When CoRaIO$_{6}$ (#149) is calculated with r²SCAN, the electron density-of-states effective mass is 3.7 mₑ, the effective density of states in the conduction band at 300 K is 1.8e+20 cm^-3, the energy separation between the two lowest conduction bands is 0.48 eV, the hole mass is 14 mₑ, the m$_{dh}$* is 17 mₑ and the VB effective density of states at 300 K is 1.8e+21 cm^-3.
We ran r²SCAN on CuHg2TeO6 (C2/m) and found that its electron density-of-states effective mass is 0.24 mₑ, its effective density of states in the conduction band at 300 K is 2.9e+18 cm^-3, its energy separation to the next conduction band of the same spin is 0.99 eV, its hole mass is 2.2 mₑ, its m$_{dh}$* is 3.9 mₑ and its VB effective density of states at 300 K is 2e+20 cm^-3.
When MnK$_{2}$Br$_{4}$ (#11) is calculated with r2SCAN+U+rVV10, the electron density-of-states effective mass is 0.45 mₑ, the effective density of states in the conduction band at 300 K is 7.5e+18 cm^-3, the energy separation to the next conduction band of the same spin is 0.23 eV, the hole mass is 3.6 mₑ, the m$_{dh}$* is 5.2 mₑ and the VB effective density of states at 300 K is 2.9e+20 cm^-3.
When Mn$_{12}$O$_{7}$F$_{17}$ (#1) is calculated with r2SCAN+U, the electron density-of-states effective mass is 5.8 mₑ, the effective density of states in the conduction band at 300 K is 3.5e+20 cm^-3, the energy separation to the next conduction band of the same spin is 0.12 eV, the hole mass is 2.3 mₑ, the m$_{dh}$* is 4.6 mₑ and the VB effective density of states at 300 K is 2.4e+20 cm^-3.
We ran r2SCAN+rVV10 on YLaTe$_{3}$ (#62) and found that its electron density-of-states effective mass is 0.38 mₑ, its effective density of states in the conduction band at 300 K is 5.9e+18 cm^-3, its energy separation between the two lowest conduction bands is 0.43 eV, its hole mass is 0.68 mₑ, its m$_{dh}$* is 1.3 mₑ and its VB effective density of states at 300 K is 3.6e+19 cm^-3.
We ran r²SCAN on HgNa$_{3}$K$_{3}$F$_{8}$ (#166) and found that its electron density-of-states effective mass is 0.88 mₑ, its effective density of states in the conduction band at 300 K is 2.1e+19 cm^-3, its energy separation between the two lowest conduction bands is 3.58 eV, its hole mass is 14 mₑ, its m$_{dh}$* is 25 mₑ and its VB effective density of states at 300 K is 3.1e+21 cm^-3.
We ran r²SCAN on LiZn(CO$_{3}$)(OH) (#31) and found that its electron density-of-states effective mass is 0.57 mₑ, its effective density of states in the conduction band at 300 K is 1.1e+19 cm^-3, its energy separation between the two lowest conduction bands is 0.98 eV, its hole mass is 2.7 mₑ, its m$_{dh}$* is 11 mₑ and its VB effective density of states at 300 K is 9.3e+20 cm^-3.
When BaSn2O3 (Pnna) is calculated with r²SCAN, the electron density-of-states effective mass is 2.5 mₑ, the effective density of states in the conduction band at 300 K is 1e+20 cm^-3, the energy separation between the two lowest conduction bands is 0.00 eV, the hole mass is 0.60 mₑ, the m$_{dh}$* is 1.1 mₑ and the VB effective density of states at 300 K is 2.9e+19 cm^-3.
We ran r2SCAN+U on Al$_{2}$MnCa$_{2}$Si$_{4}$BO$_{16}$ (#2) and found that its electron density-of-states effective mass is 19 mₑ, its effective density of states in the conduction band at 300 K is 2e+21 cm^-3, its energy separation to the next conduction band of the same spin is 0.00 eV, its m$_{dh}$* is 21 mₑ, its VB effective density of states at 300 K is 2.4e+21 cm^-3 and its splitting between the top valence band and the next same-spin band is 0.00 eV.
When MgLuRbSe$_{3}$ (#63) is calculated with r2SCAN+rVV10, the electron density-of-states effective mass is 0.65 mₑ, the effective density of states in the conduction band at 300 K is 1.3e+19 cm^-3, the energy separation between the two lowest conduction bands is 0.32 eV, the hole mass is 1.0 mₑ, the m$_{dh}$* is 1.6 mₑ and the VB effective density of states at 300 K is 5.1e+19 cm^-3.
We ran r²SCAN on V$_{2}$TaRbO$_{8}$ (#62) and found that its electron density-of-states effective mass is 7.2 mₑ, its effective density of states in the conduction band at 300 K is 4.9e+20 cm^-3, its energy separation between the two lowest conduction bands is 0.00 eV, its hole mass is 11 mₑ, its m$_{dh}$* is 16 mₑ and its VB effective density of states at 300 K is 1.7e+21 cm^-3.
We ran r²SCAN on PuAgLi$_{2}$Cl$_{6}$ (#146) and found that its electron density-of-states effective mass is 25 mₑ, its effective density of states in the conduction band at 300 K is 3e+21 cm^-3, its energy separation to the next conduction band of the same spin is 0.00 eV, its E$_{CBM}$(opposite spin) − E$_{CBM}$ is 1.65 eV, its m$_{dh}$* is 26 mₑ and its VB effective density of states at 300 K is 3.3e+21 cm^-3.
We ran r2SCAN+U on UK$_{3}$O$_{4}$ (#13) and found that its electron density-of-states effective mass is 14 mₑ, its effective density of states in the conduction band at 300 K is 1.3e+21 cm^-3, its energy separation to the next conduction band of the same spin is 0.16 eV, its m$_{dh}$* is 35 mₑ, its VB effective density of states at 300 K is 5.3e+21 cm^-3 and its splitting between the top valence band and the next same-spin band is 1.31 eV.
When MnCa$_{3}$Br$_{2}$Cl$_{6}$ (#12) is calculated with r2SCAN+U+rVV10, the electron density-of-states effective mass is 0.80 mₑ, the effective density of states in the conduction band at 300 K is 1.8e+19 cm^-3, the energy separation to the next conduction band of the same spin is 0.15 eV, the E$_{CBM}$(opposite spin) − E$_{CBM}$ is 0.01 eV, the hole mass is 16 mₑ and the m$_{dh}$* is 9.1 mₑ.
When LiNaNH (#62) is calculated with r²SCAN, the electron density-of-states effective mass is 0.39 mₑ, the effective density of states in the conduction band at 300 K is 6.2e+18 cm^-3, the energy separation between the two lowest conduction bands is 2.21 eV, the hole mass is 1.8 mₑ, the m$_{dh}$* is 5.0 mₑ and the VB effective density of states at 300 K is 2.8e+20 cm^-3.
When LaCr$_{2}$CmO$_{6}$ (#26) is calculated with r2SCAN+U, the electron density-of-states effective mass is 3.9 mₑ, the effective density of states in the conduction band at 300 K is 1.9e+20 cm^-3, the energy separation to the next conduction band of the same spin is 0.00 eV, the hole mass is 5.1 mₑ, the m$_{dh}$* is 7.0 mₑ and the VB effective density of states at 300 K is 4.7e+20 cm^-3.